| Crystal | Symmetry | System | Method | Remark | Result | measured |
|---|---|---|---|---|---|---|
| BaSrAl4O8 | P-31m | - | DFT (PBEsol) | - | atomic volume 14 Å³ per atom | - |
| tetragonal Rh₉Ir₂Zn | P4/mmm | - | DFT (r2SCAN) | - | stiffness matrix element C11 435 GPa; stiffness matrix element C12 204 GPa; stiffness matrix element C13 200 GPa; stiffness matrix element C33 414 GPa; stiffness matrix element C44 170 GPa; stiffness matrix element C66 184 GPa | - |
| tetragonal CrMn₂SnN | P4/mmm | - | DFT (r2SCAN) | - | bare plasma frequency ω_pl 3.18 eV; Fermi-surface rms average of v_F 4.26 ×10⁵ m/s; electrical resistivity times electron MFP 21.2 ×10⁻¹⁶ Ω m²; minimum unscreened plasma frequency 1.73 eV; ω_p,max 3.70 eV; electrical resistivity times electron mean free path (ρ·λ) for transport along the best axis 15.9 ×10⁻¹⁶ Ω m² | - |
| Mg2Hf3Ta2N8H2 | R-3m | - | DFT (r2SCAN) | - | ρ 9.88 g/cc; energy relative to the most stable decomposition products 84 meV per atom; cohesive energy 6.14 eV/atom | - |
| orthorhombic CaLaRhCu | Amm2 | - | DFT (r2SCAN) | - | ε_2 at 0.5 eV excluding the intraband (Drude) term 42; ε_2 at 0.75 eV excluding the intraband (Drude) term 21; ε_2 at 1 eV excluding the intraband (Drude) term 32; ε_2 at 1.25 eV excluding the intraband (Drude) term 31; ε_2 at 1.5 eV excluding the intraband (Drude) term 21; ε_2 at 2 eV excluding the intraband (Drude) term 17 | - |
| tetragonal Ca₅Pt₂In | I4/mcm | - | DFT (r2SCAN) | - | unscreened Drude plasma frequency ħω_p 2.07 eV; smallest principal Drude plasma energy ħω_p 2.01 eV; lowest plasmon energy 10.20 eV; −Re(ε)/Im(ε) at a wavelength of 633 nm 0.43; fraction of incident sunlight absorbed by an opaque specimen 42 %; VLT (10 nm film) 35 % | - |
| cubic InN (indium nitride) | F4̄3m | - | hybrid DFT (HSE06) | - | theoretical smallest direct band-gap energy E_g,dir 0.47 eV; theoretical E_g^SOC 0.47 eV | band gap = 0.61 eV (zincblende, direct) |
| monoclinic BaBr₂·2H₂O | C2/c | - | DFT (r2SCAN) | - | energy above the hull (EAH) 0.0 meV per atom; cohesive energy 3.76 eV/atom; ρ 3.83 g/cc | density = 3.69 g/cm³ (293 K) |
| tetragonal Tm₂CoIn₈ | P4/mmm | - | DFT (r2SCAN) | - | shortest Co–In bond length 2.69 Å; minimum In–In interatomic distance 2.87 Å; shortest Tm–In bond length 3.19 Å | - |
| monoclinic LiAu₂Zn₂ | C2/m | - | DFT (r2SCAN) | - | mean net atomic charge of Li from Bader analysis 0.86 e; mean net atomic charge of Au from Bader analysis -0.80 e; mean net atomic charge of Zn from Bader analysis 0.37 e | - |
| rhombohedral Ba₃SrMg₂Te₂O₁₂ | R3m | - | DFT (r2SCAN) | - | mean net atomic charge of Ba from Bader analysis 1.58 e; mean net atomic charge of Sr from Bader analysis 1.65 e; mean net atomic charge of Mg from Bader analysis 1.78 e; mean net atomic charge of Te from Bader analysis 3.42 e; mean net atomic charge of O from Bader analysis -1.40 e | - |
| tetragonal Zr₂AgH₃(001) slab | P4/nmm | - | RPBE | - | RPBE E_ads(N₂, molecular) -0.71 eV | - |
| monoclinic KEu₂Si₄O₁₀F | P2₁/c | - | DFT (r2SCAN) | - | opposite-spin valence band edge below the VBM 5.40 eV; spin splitting between the conduction band edges 0.10 eV | - |
| monoclinic Cu₃PSe₃S | Cm | - | DFT (r2SCAN) | - | mean on-site force constant Φ_ii of Cu 68 N/m; mean on-site force constant Φ_ii of P 210 N/m; mean on-site force constant Φ_ii of Se 136 N/m; mean on-site force constant Φ_ii of S 151 N/m | - |
| tetragonal BeZnGe₂Bi₄ | I4̄ | - | SevenNet-l3i5 (machine-learned potential) | - | softest optical mode frequency at q = 0 (negative if unstable) 28.13 cm^-1 | - |
| tetragonal Li₂SrGeS₄ | I4̄2m | gap: HSE06, wavelength: 193, period: 100, width: 30, height: 150 | an index that was given by hand | with an index that was given by hand | wire-grid extinction ratio (ER) at λ = 193 nm 57.1 dB; optical transmission through the wire-grid polarizer (WGP) at 193 nm 28 %; Re(ñ) of the film at 193 nm 2.22; Im(ñ) of the film at 193 nm 1.18 | - |